When triclinic Ba4FePu3O12 [P-1] is calculated with r2SCAN+U, the net moment is 0.4 μB per atom.